At the r2SCAN+U level, Ac2CoSnO6 [C2/m, no. 12] shows a nearest neighbours (Sn–O) of 2.06 Å, a nearest neighbours (Co–O) of 2.10 Å and a nearest neighbours (Ac–O) of 2.49 Å.
According to r2SCAN+U, the (10-11) facet of Ca4MnF10 [R-3m, no. 166] (top layer F, then F, Ca, F, Ca, F, F and Mn) has a moment within spheres of topmost atoms (Mn) of 4.25 μB.
At the r2SCAN+rVV10 level, Cs3GeSe3 [C2/m, no. 12] shows a mean Bader charge (Cs) of 0.78 e, a mean Bader charge (Ge) of 0.78 e and a mean Bader charge (Se) of -1.04 e.
At the DFT-HSE06 level, FeRhCoSi [F-43m, no. 216] shows a volume of 12 Å³ per atom.
According to DFT-r2SCAN, MgPd5Ag2 [I4/mmm] has a bulk modulus of 141 GPa.
According to r2SCAN+rVV10, BeSnP2 [P-4m2, no. 115] has a shear modulus of 53 GPa and a Young's modulus of 131 GPa.
At the DFT-r2SCAN level, Ni5Pt4 [I4/mmm, no. 139] shows a states at Fermi level with spin-orbit coupling of 1.29 per eV per atom and a cohesive energy with spin-orbit coupling of 4.91 eV/atom.
According to DFT-r2SCAN, PtAg3 [Pm-3m, no. 221] has a bulk modulus of 136 GPa.
According to r2SCAN+rVV10, Sn2TeI2 [R-3m] has an electron mass (in the ab plane) of 0.21 m_e and an electron mass (along c) of 1.1 m_e.
At the DFT-r2SCAN level, Nb3Fe8Al [P3m1, no. 156] shows a mean Bader charge (Nb) of 0.88 e, a mean Bader charge (Fe) of -0.45 e and a mean Bader charge (Al) of 0.93 e.
At the DFT-PBEsol level, SiC3 [P31m, no. 157] shows a volume of 8 Å³ per atom.
At the HSE06 with spin–orbit coupling level, Sr2ZnAs2 [Cmc2_1, no. 36] shows a undoped conductivity over relaxation time (600 K) of 4.6e-05 ×10¹⁸ per Ω m s and a undoped conductivity over relaxation time (900 K) of 0.0034 ×10¹⁸ per Ω m s.
According to DFT-r2SCAN, Sc4Pd5Al [P4/mmm] has a field gradient Vzz (Al) of -0.62 ×10²¹ V/m², a field gradient's asymmetry (Al) of 0.00, a quadrupole coupling size (Al) of 2.20 MHz and a highest NQR line (Al) of 0.661 MHz.
According to DFT-r2SCAN, Zr6RuSn2 [P-62m, no. 189] has a permittivity at 633 nm (ε1) of -0.17 and a permittivity at 633 nm (ε2) of 20.
At the PET-MAD-S 1.6+D3(BJ) (machine-learned potential) level, HfZrRh2As2 [R3m, no. 160] shows a shear modulus (Hill average) of 57.59 GPa, a Young's modulus (Hill average) of 153.9 GPa, an elastic constant C11 of 243.0 GPa, an elastic constant C12 of 119.7 GPa, an elastic constant C13 of 107.8 GPa and an elastic constant C33 of 250.7 GPa.
At the DFT-HSE06 level, Cl on O's site next to La on Zr's site in monoclinic ZrO2 [P21/c] shows a binding energy (positive if they attract) (Fermi level at mid-gap) of 0.66 eV, a binding energy (positive if they attract) (Fermi level at the conduction band's bottom) of 0.50 eV and a binding energy (positive if they attract) (between neutral defects) of 4.78 eV.